Simulation summary

monoclinic KH₃P₂O₆ (space group No. 14)
functional: r²SCAN
average Bader charge of K: 0.91 e
average Bader charge of H: 0.67 e
average Bader charge of P: 3.05 e
average Bader charge of O: -1.50 e

ScCoSi3 (space group I4mm)
functional: r²SCAN
average Bader charge of Sc: 1.61 e
average Bader charge of Co: -1.46 e
average Bader charge of Si: -0.05 e